Calculated properties

When BaTiRuO6 in P312 is calculated with r2SCAN (remark: has imaginary modes; without LO-TO splitting), the highest zone-center phonon is 716 cm-1. When C₅H₅NICl (pyridine iodine monochloride) in P1̄, triclinic is calculated with r2SCAN+rVV10, the energy above hull is 252 meV/atom, the cohesive energy is 4.54 eV/atom, the density is 2.28 g/cm³ and the formation energy with spin-orbit coupling is -0.096 eV/atom. When Sr₂Ni₃CuAs₄ in P4̄m2, tetragonal is calculated with r2SCAN (remark: metallic, and in good metals electrons carry most of the heat), the bulk over shear modulus is 1.97, the longitudinal sound speed is 4.87 km/s, the transverse sound speed is 2.68 km/s, the mean sound speed is 2.98 km/s, the Debye temperature is 342 K and the minimum lattice thermal conductivity is 0.84 W/(m K). We ran r2SCAN+U on Na₂FeH₂F₈ in C2/m, monoclinic and found that its distance to the next valence band of its spin is 0.88 eV and its distance to the valence top of the other spin is 0.79 eV. When C on P's site in CdSnAsP in I212121 is calculated with r2SCAN+rVV10 with HSE06 band edges, the transition level above valence band (0/-1) is 0.03 eV and the transition level below conduction band (0/-1) is 0.72 eV. We ran HSE06 on C7H12N4O5 in P21 and found that its calculated band gap is 5.32 eV. When chalcopyrite CdSnP2 in I-42d is calculated with HSE06 with spin-orbit coupling where it matters, at 300 K, the density-of-states mass of the electrons in HSE06 is 0.09 mₑ. When PtSiSb in Pbca, orthorhombic is calculated with r2SCAN, the mean phonon frequency (Pt) is 130 cm-1, the mean phonon frequency (Si) is 320 cm-1 and the mean phonon frequency (Sb) is 147 cm-1. We ran r2SCAN on GdH3 in P-3c1 and found that its electrons per atom (filled shells, Gd 5d) is 1.9, its band centre from the valence band top (filled shells, Gd 5d) is -3.40 eV, its electrons per atom (filled shells, Gd 4f) is 7.1, its band centre from the valence band top (filled shells, Gd 4f) is -4.67 eV, its electrons per atom (filled shells, H 1s) is 1.2 and its band centre from the valence band top (filled shells, H 1s) is -3.61 eV. We ran r2SCAN+rVV10 with HSE06 band edges on Ibam Ba2ZnBi2(010) on Fm-3m Cs2TeCl6(100) and found that its valence offset (film less substrate) is 3.27 eV and its conduction offset (film less substrate) is 0.115 eV. When PdUSe₆ in P1̄, triclinic is calculated with r2SCAN+rVV10, the calculated band gap with spin-orbit coupling is 0.00 eV. When Rb2MnCl6 in Fm-3m is calculated with r2SCAN+U+rVV10, the elastic constant (C11) is 29.4 GPa, the elastic constant (C12) is 14.2 GPa and the elastic constant (C44) is 13.7 GPa.